GdEuLiSe3 (space group #12) | r2SCAN+rVV10 | largest sphere-integrated spin magnetic moment: 6.99 μ_B
CaMnSb3 (space group Pbcm) | r²SCAN | largest sphere-integrated spin magnetic moment: 3.80 μ_B | energy of the lowest competing magnetic order relative to the lowest altermagnetic order: -65 meV per magnetic atom
Rh2Fe (space group #65) | r²SCAN | largest sphere-integrated spin magnetic moment: 3.30 μ_B
Ru2Zr (space group #227) | r²SCAN | largest sphere-integrated spin magnetic moment: 0.28 μ_B
Ni2VSe4 (space group C2/m) | r²SCAN | largest sphere-integrated spin magnetic moment: 1.54 μ_B
NiFeP2O8 (space group #146) | r2SCAN+U | largest sphere-integrated spin magnetic moment: 4.00 μ_B
Pu2KCs3Br9 (space group #2) | r2SCAN+U | largest sphere-integrated spin magnetic moment: 5.18 μ_B
VCrRh6 (space group P4/mmm) | r²SCAN | largest sphere-integrated spin magnetic moment: 2.78 μ_B